Simulation summary

Bi2Sc3SbO12(13-1) surface [No. 13]
functional: band alignment in G0W0 (on r²SCAN's bands)
surface IP (G0W0): 8.86 eV
surface one-shot GW electron affinity at the most stable facet: 5.67 eV